Simulation summary

Within r2SCAN, Co4Mn19Se14 [P-4m2] is found to have a magnetic moment per formula unit of 23.00 μB.
ScFeGe [P-62m] was studied in r2SCAN, where its total moment μ_tot equals 0.00 μB per formula unit.
LaAuSb2 [P4/nmm] was studied in r2SCAN+rVV10, where its total spin moment equals 0.00 μB per formula unit.
Within r2SCAN+rVV10, K2TiO2S [Cmcm] is found to have a magnetic moment of 0.00 μB/formula unit.
Within r2SCAN, MgCoP [Pnma] is found to have a magnetic moment per formula unit of 0.00 μB.
Bi3Mn2O6Cl [P2/c] was studied in r2SCAN+U+rVV10, where its magnetic moment per formula unit equals 0.00 μB.
PtSn2V2S10 [P-3m1] was studied in PBEsol (remark: another spin order may be lower), where its total magnetic moment equals 2.1 μB/formula unit.
Within r2SCAN, Y2MoO2 [I4/mmm] (remark: not the ground state) is found to have a magnetic moment of 3.99 μB/formula unit.
LaIr2Ga2 [P4/nmm] was studied in r2SCAN, where its magnetic moment equals 0.00 μB/formula unit.
Mg3In [R-3m] was studied in r2SCAN, where its net moment per formula unit equals 0.00 μB.
Within r2SCANh, Lu7TiTa8O32 [C2] (remark: the magnetic order is undecided) is found to have a total spin moment of 1.00 μB per formula unit.
Within HSEsol, A-type Ce2O3 (remark: in its own antiferromagnetic order) is found to have a net magnetic moment of 0.00 μB per formula unit.
TlSbO2 [C2/c] was studied in r2SCAN+rVV10, where its magnetic moment equals 0.00 μB per formula unit.
AgPb2BiSe4 [Cmmm] was studied in r2SCAN+rVV10, where its magnetic moment equals 0.00 μB per formula unit.
Cu2Cr3SbS8 [R-3m] was studied in HSE12 (remark: other calculations of this phase find no net moment), where its total spin moment equals 9.00 μB per formula unit.
Within HSE06, SrFe2Se4 [I4/m] (remark: other calculations of this phase find no net moment) is found to have a total magnetic moment per formula unit of 6.00 μB.
Sr2VWO6 [Fm-3m] was studied in HISS (remark: not the ground state; doubtful: the cell isn't fully relaxed), where its net moment m per formula unit equals 3.0 μ_B.
Within HSE06+D3, W2PO8F [C2] is found to have a magnetic moment of 0.00 μB/formula unit.
Within PBE+U, Ba2La2Cr4O11 [Cmmm] is found to have a net magnetic moment of 0.00 μB per formula unit.
Within PBEsol, PdCo2 [P63/mmc] (remark: another spin order may be lower) is found to have a magnetic moment of 3.98 μB per formula unit.
antiperovskite Mg3AsN [Pm-3m] was studied in r2SCAN+rVV10, where its magnetic moment equals 0.00 μB per formula unit.
Within LDA, Ce2S2Te [I4/mmm] (remark: another spin order may be lower) is found to have a total magnetic moment of 1.98 μB/formula unit.
Within r2SCAN+rVV10, Hg4CdS5 [P3m1] is found to have a total magnetic moment per formula unit of 0.00 μB.
Within OFR2, V2Pt6B [Fm-3m] (remark: another spin order may be lower) is found to have a total moment μ_tot of 4.98 μB per formula unit.
CdMoBr6 [P312] was studied in r2SCAN+rVV10, where its total moment μ_tot equals 2.0 μB per formula unit.
GdN [Fm-3m] was studied in r2SCAN, where its net moment per formula unit equals 7.0 μB.
TiCu2Al [P4/mmm] was studied in PBEsol (remark: another spin order may be lower), where its net magnetic moment equals 0.61 μB per formula unit.
Na7Co2O6 [C2/c] was studied in BEEF-vdW (remark: in its own antiferromagnetic order), where its magnetic moment equals 0.00 μB/formula unit.
Within r2SCAN, ZnAs2O4 [P2_1/c] is found to have a total magnetic moment of 0.00 μB/formula unit.
Within r2SCAN, Zr3SnN [Cmcm] is found to have a net magnetic moment of 0.00 μB/formula unit.
Within PBEsol+SOC, VCr2Rh9 [P-3m1] (remark: another spin order may be lower) is found to have a net moment m per formula unit of 2.65 μ_B.
Within HSE06, KNa5O3 [Imm2] is found to have a magnetic moment of 0.00 μB per formula unit.